DFT results

According to r2SCAN, Y₃RhIr₂ZnSn₂ (space group #38) has a plasma frequency of 3.06 eV, a rms Fermi velocity of 3.59 ×10⁵ m/s, a resistivity times mean free path of 20.9 ×10⁻¹⁶ Ω m², a lowest plasma frequency of 1.72 eV, a highest plasma frequency of 4.29 eV and a resistivity times mean free path along best axis of 11.6 ×10⁻¹⁶ Ω m².
According to r2SCAN, Sr₃Rh₇Ga₂ (space group #166) has a plasma frequency of 2.61 eV, a rms Fermi velocity of 3.80 ×10⁵ m/s, a resistivity times mean free path of 29.1 ×10⁻¹⁶ Ω m², a lowest plasma frequency of 2.05 eV, a highest plasma frequency of 2.85 eV and a resistivity times mean free path along best axis of 25.1 ×10⁻¹⁶ Ω m².